Calculated properties

Q: What does DFT-r2SCAN give for Sc3Rh4P4 (No. 71)?
A: The E above hull is 23 meV per atom, the cohesive energy Ec is 5.58 eV atom⁻¹, the total density of states (TDOS) at EF is 0.38 per eV per atom, the Sommerfeld constant without mass enhancement is 10.0 mJ/(mol K²) and the calculated density is 6.78 g/cm3.

Q: What does r2SCAN, quasi-harmonic to first order, at constant pressure, with the electrons' part, if any give for Ca2Pd2In (No. 15)?
A: The r2SCAN-calculated heat capacity Cp at room temperature is 124.5 J/(mol K).